At the DFT (r2SCAN) level, Hf$_2$MoAl [No. 123] shows a B$_0$ of 136 GPa. According to r2SCAN with HSE06 band edges, a H$_\text{i}$ center in CdGa$_4$P$_4$S [No. 160] has a transition level (+/-) above E$_v$ of 1.30 eV and a transition level (+/-) below E$_c$ of 1.06 eV. According to r2SCAN+rVV10, Rb3KTl4Cl8 [R-3m] has a volume of 33.1 Å³/atom. According to DFT (PBEsol), CaPdRhGe$_2$ [No. 119] has a volume of 17.8 Å³/atom. According to DFT (r2SCAN), the C 1s core level of hexagonal WC [P-6m2] (reference: graphite, in space group 194) has a Fermi-referenced E$_B$ of 282.44 eV, a core-level binding energy shift of -1.96 eV, an initial-state shift of -0.92 eV and a relaxation contribution to the binding energy shift of -1.05 eV. At the hybrid DFT (HSE06) level, CsK$_3$Cu$_2$As$_2$ [No. 6] shows a calculated energy gap of 1.57 eV. According to DFT (r2SCAN), VMnRuGa [P4mm] has a λ at the reflectance dip of 480 nm and a reflectance at the local minimum of the reflection spectrum of 52 %. According to r2SCAN+U, Ba$_2$Zn$_2$Ga$_2$Cr$_7$Sn$_2$O$_{22}$ [No. 164] has a Cr c-axis RMS displacement at 298 K of 0.060 Å, a root-mean-square displacement of chromium perpendicular to the c axis at 298 K of 0.054 Å, a Sn c-axis RMS displacement at 298 K of 0.058 Å, a root-mean-square displacement of tin perpendicular to the c axis at 298 K of 0.054 Å, an O c-axis RMS displacement at 298 K of 0.075 Å and a root-mean-square displacement of oxygen perpendicular to the c axis at 298 K of 0.073 Å. According to hybrid DFT (HSE06), ordered CdI$_{1.5}$Br$_{0.5}$ [No. 25] has a calculated E$_g$^dir of 3.01 eV, a calculated band gap with SOC of 2.73 eV and a calculated spin-orbit-corrected direct band-gap energy of 2.73 eV. According to DFT (r2SCAN), post-perovskite CaRuO$_3$ (at 600 K) has a median phonon group velocity (heat-carrying modes, minimum-κ direction) of 2.7 km/s and a median lifetime of heat-carrying phonons along the direction of lowest thermal conductivity of 5.7 ps. At the hybrid DFT (HSE06) level, a film with its surfaces parallel to the (100) planes of ScGeTe (about 10 Å thick (on the ordered crystal's own axes)) shows a calculated energy gap of 0.00 eV. According to r2SCAN shifted to the HSE06 gap, KAg$_2$F$_4$ [No. 15] has a refractive index in the long-wavelength limit of 1.94, a high-frequency relative permittivity of 3.75, a double refraction at long wavelengths of 0.412, a birefringence value (Δn) at λ = 589 nm of 0.582, a direct absorption onset at α = 1 μm⁻¹ of 1.72 eV and a calculated E$_{onset}$ − E$_g$ of 0.01 eV. According to r2SCAN+rVV10, Cu2CoSnS4 [I-42m] (remark: not the ground state) has a largest single-site spin moment (m$_{max}$) of 2.302 μ_B. According to r2SCAN+rVV10, C$_8$H$_{10}$Br$_2$N$_6$Zn [No. 2] has a V$_{zz}$(Zn) of -1.53 ×10²¹ V/m², an asymmetry parameter η of the Zn EFG tensor of 0.76, a Zn quadrupolar coupling magnitude of 4.51 MHz and a position of the highest-frequency peak in the zinc NQR spectrum of 1.24 MHz. According to r2SCAN with HSE06 band edges, an Au$_\text{i}$ center in hexagonal GaN (in the growth that favours it most) (remark: further charges may be stable) has a formation energy (E$_F$ = E$_g$/2) of 7.53 eV. At the DFT (r2SCAN) level, In$_3$HfF$_9$ [No. 9] shows a hole effective mass along b of 0.88 m0 and an effective hole mass m$_h$ parallel to [10−1] of 13 m0. At the hybrid DFT (HSE06) level, Ti$_6$RuTeSe [No. 174] shows a N(E) within ~0.4 eV of E$_F$ of 0.650 states/eV per atom. At the hybrid DFT (HSE06) level, half-Heusler TiNiSn (100) (half a plane of Ni termination above TiSn, from the bulk band edges) shows a surface ionisation energy of 4.46 eV. According to r2SCAN with HSE06 band edges, an Al$_\text{Si}$ center in reidite (ZrSiO$_4$) [No. 88] has a 300 K emission peak width (FWHM) for capture of a CBM electron by the 0 charge state of 0.67 eV. At the r2SCAN+SOC level, electrons in RbSc3F10 [Pmma] shows a maximum PF/τ at 300 K of 13 ×10¹⁰ W/(m K² s), a maximum PF/τ at 600 K of 27 ×10¹⁰ W/(m K² s) and a maximum PF/τ at 900 K of 31 ×10¹⁰ W/(m K² s). At the DFT (r2SCAN) level, CaLaGa2 [P4/mmm] shows a Ca 3d partial density of states at the Fermi level per eV per Ca atom of 0.34, a La 5d partial density of states at the Fermi level per eV per La atom of 0.79, a La 4f partial density of states at the Fermi level per eV per La atom of 0.12, a Ga 4s partial density of states at the Fermi level per eV per Ga atom of 0.042 and a Ga 4p partial density of states at the Fermi level per eV per Ga atom of 0.48. According to DFT (r2SCAN), melt-quenched amorphous B$_{60}$N$_{33}$H$_7$ (ρ = 2.142 g/cm³) (remark: a learned potential made the glass) has a static dielectric constant ε$_0$ of 6.948. According to DFT (r2SCAN), AgTa4S8 [P63/mmc] has a real part of the dielectric function at 633 nm of 7.6 and an imaginary part of the dielectric function at 633 nm of 2.0. At the r2SCAN+SOC level, n-type conduction in Ba$_2$SrS$_3$ [No. 71] shows a maximum PF/τ at 300 K of 10 ×10¹⁰ W/(m K² s), a maximum PF/τ at 600 K of 28 ×10¹⁰ W/(m K² s) and a maximum PF/τ at 900 K of 49 ×10¹⁰ W/(m K² s). According to DFT (r2SCAN), Ga$_3$Al$_2$P$_3$As$_2$ [No. 160] has an effective mass of electrons of 0.36 m0. At the r2SCAN+rVV10 level, BiSiTe3 [R-3] shows an electron density-of-states effective mass of 0.19 m0, an effective conduction band density of states (300 K) of 2e+18 per cm³, an energy distance from the lowest conduction band to the next of 0.52 eV, an effective hole mass of 0.61 m0, a hole density-of-states effective mass of 0.87 m0 and a valence band effective density of states N$_v$ at 300 K of 2e+19 per cm³. According to DFT (r2SCAN), La2Pd6Ge3 [P-62m] has a real part of the dielectric function at 633 nm of 0.67 and an imaginary part of the dielectric function at 633 nm of 20. According to DFT (r2SCAN), Cs$_2$LiTlCl$_6$ [No. 225] has an a-axis lattice constant of 10.42 Å. At the r2SCAN+U level, UFr$_3$F$_7$ [Cm, No. 8] shows a net magnetic moment μ of 0.18 μB per atom. At the DFT (r2SCAN) level, Ti$_2$Ni$_3$Sn$_2$ [No. 160] shows an ω$_p$ of 2.09 eV, a √⟨v_F²⟩ of 2.29 ×10⁵ m/s, a ρλ of 26.3 ×10⁻¹⁶ Ω m², a lowest plasma frequency ω$_p$ of 2.08 eV, a plasma frequency along the direction where it is highest of 2.09 eV and a resistivity × MFP along the best axis of 26.0 ×10⁻¹⁶ Ω m². At the r2SCAN+U shifted to the HSE06 gap level, NiFe$_2$Ti$_3$(PO$_4$)$_6$ [No. 1] shows a calculated E$_{onset}$ − E$_g$ of 0.01 eV, a direct absorption onset at α = 10 μm⁻¹ of 3.96 eV, an absorption coefficient at 589 nm from direct transitions of 0.00 per μm and an ideal solar cell efficiency for a 0.5 μm thick absorber with direct absorption only of 7.1 %. According to hybrid DFT (HSE06), CTi$_2$ [No. 164] has a calculated energy gap of 0.00 eV.